DFT results

Compound	Symmetry	Case	Functional	Result
zirconium germanate	Cmmm	under biaxial strain of +1.5% in the (001) plane	DFT-r2SCAN	wavenumber of the lowest-lying optical phonon at the Brillouin zone centre (negative if imaginary) 148.6 cm-1; one-third of the trace of the high-frequency dielectric tensor 4.513; isotropically averaged refractive index n(λ → ∞) 2.124
ZnAu6Ag2	P4_2/mnm	-	DFT-r2SCAN	density of electronic states at εF 0.27 per eV per atom
silicon monoselenide	Cmc2_1	-	r2SCAN+rVV10	K/μ 1.45; longitudinal speed of sound 3.98 km s⁻¹; S-wave velocity VS 2.39 km s⁻¹; average sound speed v_avg 2.64 km s⁻¹; Debye temp. 271 K; glass limit of κ_lat 0.58 W m-1 K-1
NiGa2O4	P4122	(110) surface, ending in half a plane of Ga over NiGaO4	r2SCAN+U	local magnetic moment of the topmost Ni atoms 1.64 Bohr magnetons
Al9Ni4Sc11	Cmmm	-	DFT-r2SCAN	net magnetic moment μ 0.00 μB/atom
K2CuRhBr6	Fm-3m	-	r2SCAN+rVV10	minimum Rh–Br interatomic distance 2.51 Å; minimum Cu–Br interatomic distance 2.58 Å; minimum K–Br interatomic distance 3.60 Å
PbTiO4	I41md	-	DFT-r2SCAN	electric field gradient (EFG) Vzz at lead nuclei 20.2 ×10²¹ V/m²; (Vxx − Vyy)/Vzz at the Pb site 0.50; electric field gradient (EFG) Vzz at titanium nuclei 3.26 ×10²¹ V/m²; (Vxx − Vyy)/Vzz at the Ti site 0.81; Ti NQCC (absolute value) 19.5 MHz; highest-frequency Ti NQR line 3.88 MHz
AlAg3Mg2	Cmcm	-	DFT-r2SCAN	CIELAB lightness 85; a* value -2; color parameter b* -4; chroma (C*ab) 5
AgCoRb2H6	P-3m1	-	DFT-r2SCAN	density of states effective mass for electrons 2.3 m_0; effective density of states at the conduction band edge at room temperature 8.5e+19 cm⁻³; gap to the next-higher conduction band 0.37 eV; hole effective mass mp* 15 m_0; mdh* 35 m_0; VB effective density of states at room temperature 5.1e+21 cm⁻³
MnCaO2	Pmmn	T = 300 K	r2SCAN+U	force from third-order IFCs as % of that from second-order IFCs at classical thermal displacements 16; percentage contribution of four-phonon processes to the scattering of heat-carrying phonons 18; percentage contribution of tunneling to thermal conductivity 10
FeCa2Si2	C2/m	-	DFT-r2SCAN	bulk elastic modulus 61 GPa
chalcopyrite cadmium germanium arsenide	-	electron carriers	HSE06 + SOC	Seebeck coefficient (1e+18 cm⁻³ doping, 600 K) -202 μV K⁻¹; Seebeck coefficient (1e+19 cm⁻³ doping, 600 K) -75 μV K⁻¹
InSi2HS	P3m1	-	DFT-HSE06	calculated minimum direct band gap 2.576 eV
antiperovskite SnMn3N	Pm-3m	-	DFT-r2SCAN	upper limit of the phonon spectrum 508 cm-1; average phonon frequency ⟨ω⟩ 223 cm-1; ΘD from the first moment of the phonon DOS 428 K; largest phonon DOS gap 86 cm-1; zero-point energy 41.5 meV atom⁻¹; isochoric specific heat capacity (298 K) 0.373 J/g·K
carlinite (thallium(I) sulfide)	-	-	r2SCAN+rVV10	minimum Tl–S interatomic distance 2.83 Å
CuMgGe	I4/mmm	-	DFT-r2SCAN	ε1 at 633 nm -4.0; imaginary part of the dielectric constant at a wavelength of 633 nm 13